Simulation summary

AuCuAl4 in No. 66; PET-OMat-S (machine-learned potential); conventional cell volume (24 atoms) 390.5 Å³
Sc2PtSi in No. 225; r2SCAN; conventional cell volume 287.7 Å³; number of atoms in the cell 16
cesium silver antimony iodide in No. 123; PBE+D3(BJ); conventional cell volume 435.0 Å³; number of formula units Z 1; volume per atom 43.50 Å³
titanium monophosphide in No. 194; r2SCAN; conventional cell volume 123.8 Å³; number of atoms in the cell 8; volume per atom 15.47 Å³
mercury(II) metavanadate in No. 12; r²SCAN+rVV10; conventional cell volume (Z = 2) 216.5 Å³; volume per atom 12.03 Å³
RbMnWBr6 in No. 51; r²SCAN+U+rVV10; conventional cell volume 625.9 Å³; number of atoms in the cell 18; volume per atom 34.77 Å³
DyNi2B2 in I4/mmm; r2SCAN; conventional cell volume (10 atoms) 116.0 Å³
AuAgPb6 in No. 166; PBE; conventional cell volume (hexagonal axes) 693.7 Å³; number of formula units Z 3